Simulation summary

r²SCAN+rVV10 gives rhombohedral TlScSeS (space group R3m, No. 160) a Tl 6s PDOS per atom integrated over occupied states of 1.8, a mean energy of the filled thallium 6s states measured from the valence band edge of -5.14 eV, a Tl 6p PDOS per atom integrated over occupied states of 1.0, a Sc 3d PDOS per atom integrated over occupied states of 1.6, a Se 4p PDOS per atom integrated over occupied states of 4.7 and a mean energy of the filled selenium 4p states measured from the valence band edge of -2.69 eV. r²SCAN+rVV10 gives tetragonal Cs₅Se₂I (space group I4/mcm, No. 140) a Cs 5p PDOS per atom integrated over occupied states of 6.0, a mean energy of the filled cesium 5p states measured from the valence band edge of -8.71 eV, a Se 4p PDOS per atom integrated over occupied states of 5.4, a mean energy of the filled selenium 4p states measured from the valence band edge of -0.38 eV, an I 5p PDOS per atom integrated over occupied states of 5.7 and a mean energy of the filled iodine 5p states measured from the valence band edge of -2.67 eV. r²SCAN gives triclinic Ta₂Mo₁₃ (space group P-1, No. 2) a Ta 5d PDOS per atom integrated over occupied states of 3.9, an occupied Ta 5d band center relative to the Fermi level of -2.64 eV, a Mo 4d PDOS per atom integrated over occupied states of 5.2 and an occupied Mo 4d band center relative to the Fermi level of -2.80 eV. r²SCAN+rVV10 predicts that monoclinic C₁₀H₆F₄O₄ (space group P2₁/c, No. 14) has a C 2p PDOS per atom integrated over occupied states of 2.4, a mean energy of the filled carbon 2p states measured from the valence band edge of -5.49 eV, a H 1s PDOS per atom integrated over occupied states of 0.7, a mean energy of the filled hydrogen 1s states measured from the valence band edge of -4.84 eV, an O 2p PDOS per atom integrated over occupied states of 4.3 and a mean energy of the filled oxygen 2p states measured from the valence band edge of -3.64 eV. r²SCAN predicts that rhombohedral La₆CoIr₂Au (space group R3, No. 146) has a La 5d PDOS per atom integrated over occupied states of 2.1, an occupied La 5d band center relative to the Fermi level of -2.06 eV, a La 4f PDOS per atom integrated over occupied states of 0.2, an occupied La 4f band center relative to the Fermi level of -1.92 eV, a Co 3d PDOS per atom integrated over occupied states of 8.0 and an occupied Co 3d band center relative to the Fermi level of -1.52 eV. r²SCAN predicts that cubic BaPdIn (space group P2₁3, No. 198) has an In 5p PDOS per atom integrated over occupied states of 2.4 and an occupied In 5p band center relative to the Fermi level of -1.77 eV. r²SCAN+rVV10 predicts that hexagonal LaZn₃As₃ (space group P6₃/m, No. 176) has a La 5d PDOS per atom integrated over occupied states of 2.1, a La 4f PDOS per atom integrated over occupied states of 0.3, a mean energy of the filled lanthanum 4f states measured from the valence band edge of -1.85 eV, a Zn 3d PDOS per atom integrated over occupied states of 10, a mean energy of the filled zinc 3d states measured from the valence band edge of -7.51 eV and an As 4s PDOS per atom integrated over occupied states of 1.7. r²SCAN+rVV10 predicts that monoclinic TlAc₃O₃ (space group C2/m, No. 12) has a Tl 6s PDOS per atom integrated over occupied states of 1.3, an occupied Tl 6s band center relative to the Fermi level of -6.15 eV, a Tl 6p PDOS per atom integrated over occupied states of 2.1, an occupied Tl 6p band center relative to the Fermi level of -0.66 eV, an Ac 6d PDOS per atom integrated over occupied states of 1.3 and an occupied Ac 6d band center relative to the Fermi level of -3.79 eV. r²SCAN gives orthorhombic Ti₆PtZn₅ (space group Cmmm, No. 65) a Ti 3d PDOS per atom integrated over occupied states of 3.1, an occupied Ti 3d band center relative to the Fermi level of -1.52 eV, a Pt 5d PDOS per atom integrated over occupied states of 9.0, an occupied Pt 5d band center relative to the Fermi level of -3.98 eV, a Zn 3d PDOS per atom integrated over occupied states of 9.9 and an occupied Zn 3d band center relative to the Fermi level of -7.22 eV. r²SCAN+U gives tetragonal SrCaMn₂O₆ (space group I-42m, No. 121) a Mn 3d PDOS per atom integrated over occupied states of 4.8, a mean energy of the filled manganese 3d states measured from the valence band edge of -4.21 eV, an O 2p PDOS per atom integrated over occupied states of 5.1 and a mean energy of the filled oxygen 2p states measured from the valence band edge of -2.44 eV. r²SCAN+rVV10 predicts that C18H16N2S2 (space group P21/c) has a S 3p PDOS per atom integrated over occupied states of 3.9 and a mean energy of the filled sulfur 3p states measured from the valence band edge of -2.60 eV. r²SCAN+rVV10 gives BaUP2S8 (space group P42/mbc) a S 3p PDOS per atom integrated over occupied states of 4.6 and a mean energy of the filled sulfur 3p states measured from the valence band edge of -2.64 eV. r²SCAN predicts that orthorhombic Pt₂Ga (space group Pmma, No. 51) has a Pt 5d PDOS per atom integrated over occupied states of 9.0, an occupied Pt 5d band center relative to the Fermi level of -3.56 eV, a Ga 4s PDOS per atom integrated over occupied states of 1.2, an occupied Ga 4s band center relative to the Fermi level of -7.47 eV, a Ga 4p PDOS per atom integrated over occupied states of 2.1 and an occupied Ga 4p band center relative to the Fermi level of -5.03 eV. r²SCAN predicts that La3Mg2Pd3In (space group Amm2) has a La 5d PDOS per atom integrated over occupied states of 2.3, an occupied La 5d band center relative to the Fermi level of -1.98 eV, a La 4f PDOS per atom integrated over occupied states of 0.2, an occupied La 4f band center relative to the Fermi level of -1.74 eV, a Pd 4d PDOS per atom integrated over occupied states of 9.3 and an occupied Pd 4d band center relative to the Fermi level of -3.27 eV. r²SCAN gives orthorhombic Cu₂MnTe₄ (space group Imma, No. 74) a Cu 3d PDOS per atom integrated over occupied states of 9.7, an occupied Cu 3d band center relative to the Fermi level of -3.03 eV, a Mn 3d PDOS per atom integrated over occupied states of 5.5, an occupied Mn 3d band center relative to the Fermi level of -3.40 eV, a Te 5s PDOS per atom integrated over occupied states of 1.9 and an occupied Te 5s band center relative to the Fermi level of -11.45 eV. r²SCAN gives MoIrGa (space group I4mm) a Ga 4p PDOS per atom integrated over occupied states of 2.2 and an occupied Ga 4p band center relative to the Fermi level of -4.87 eV.